Calculated properties

PET-OMat-S (machine-learned potential) run on tetratantalum hafnium pentacarbide in I4/m finished: unit-cell volume (Z = 2) = 228.9 Å³
LDA run on Hg₂STe in P4̄m2 finished: unit cell volume = 116.2 Å³, number of formula units Z = 1
r²SCAN0 run on strontium cadmium tin fluoride (Sr₇CdSn₈F₄₈) in Fm3̄m finished: conventional cell volume = 5204 Å³, number of formula units Z = 4
PET-OMat-S (machine-learned potential) run on tantalum niobium phosphide (Ta₂NbP₃) in P6̄ finished: cell volume (Z = 1) = 108.3 Å³
r2SCAN run on C₃Na₂O₉Tl₄ in Cm finished: unit-cell volume (Z = 2) = 598.3 Å³
r2SCAN run on PdAuPb₄ intermetallic in I422 finished: conventional cell volume = 299.8 Å³, number of formula units Z = 2, volume per atom = 24.99 Å³
LDA run on Co₅Al₃ intermetallic in Im3̄m (remark: doubtful) finished: unit cell volume = 171.1 Å³, number of formula units Z = 2
PBE run on Ge2SSe in R-3m finished: volume of the unit cell (hexagonal axes) = 256.2 Å³, number of atoms in the cell = 12, volume per atom = 21.35 Å³
r2SCAN run on Cu4Ge in Imma finished: conventional cell volume (20 atoms) = 246.0 Å³
r2SCAN run on CdAgBi intermetallic in P6₃mc finished: cell volume (Z = 2) = 153.5 Å³
r²SCAN+rVV10 run on magnesium beryllium telluride (MgBeTe₂) in I4̄2d finished: volume of the unit cell = 438.9 Å³, number of atoms in the cell = 16, volume per atom = 27.43 Å³
r²SCAN+rVV10 run on barium copper oxide (BaCu₂O₂) in I4₁/amd finished: volume of the unit cell = 323.8 Å³, number of formula units Z = 4, volume per atom = 16.19 Å³
LDA run on BK₂LiP₂ in C2/m finished: unit cell volume = 546.9 Å³, number of atoms in the cell = 24
PBEsol run on dibismuth tritelluride in R3̄c finished: unit-cell volume (hexagonal axes, 30 atoms) = 1119 Å³
r2SCAN run on Hf₂Fe₃Co intermetallic in R3̄m finished: unit cell volume (hexagonal axes) = 258.1 Å³, number of formula units Z = 3
r2SCAN run on La4Ga6O15 in Ima2 finished: volume of the conventional unit cell (Z = 4) = 1357 Å³